With r²SCAN with HSE06 band edges, we obtain for N substituting for O in KNa2O(OH) in I4mm (at (0, 0, 0.36), Wyckoff 2a) a transition level above valence band (0/-1) of 1.80 eV and a transition level below conduction band (0/-1) of 2.05 eV.

With PBE0, we obtain for the complex formed by Y substituting for Hf and La substituting for Hf in HfSiO4 in I4_1/amd (remark: a lower state of La_Hf–Y_Hf(+1) may be missing) a transition level above valence band (+1/0) of 0.62 eV.

Calculations on interstitial Ba in Ba2ZnSb2 in Ibam with r²SCAN+rVV10 with HSE06 band edges (remark: further charges may be stable) yield a transition level above valence band (+2/+1) of 0.70 eV and a transition level below conduction band (+2/+1) of 0.10 eV.

With r²SCAN with HSE06 band edges, we obtain for a vacancy on the O sublattice in SrAu2O4 in I4_1/a a transition level above valence band (0/-1) of 2.47 eV, a transition level below conduction band (0/-1) of 0.79 eV, a transition level above valence band (-1/-2) of 3.12 eV and a transition level below conduction band (-1/-2) of 0.13 eV.